{"formula": "Fe₇C₃", "sg": "Pnma, orthorhombic", "xc": "LAK", "total magnetic moment per formula unit [μB]": 17.18}
{"formula": "Hg₃Mg₅", "sg": "P6₃/mcm, hexagonal", "xc": "r2SCAN", "total magnetic moment per formula unit [μB]": 0.00}
{"formula": "L12 FeNi₃", "sg": "Pm3̄m, cubic", "xc": "r2SCAN", "total spin moment [μB per formula unit]": 5.22}
{"formula": "HfGe", "sg": "P2₁/m, monoclinic", "xc": "r2SCAN", "total spin moment per formula unit [μB]": 0.00}
{"formula": "Mg₃Y₆O₂N₂Se₆F₂", "sg": "P1̄, triclinic", "xc": "r²SCAN+rVV10", "net magnetic moment per formula unit [μB]": 0.00}
{"formula": "MoCuBa₂Se₆", "sg": "I4/m, tetragonal", "xc": "LDA", "remark": "another spin order may be lower", "total spin moment per formula unit [μB]": 1.25}
{"formula": "Ta6Fe5Ni", "sg": "Immm", "xc": "r2SCAN", "total spin moment [μB/formula unit]": 4.54}
{"formula": "PtCo₄Ti₅", "sg": "P4/mmm, tetragonal", "xc": "BLYP", "remark": "other calculations of this phase find no net moment", "net magnetic moment [μB per formula unit]": 2.75}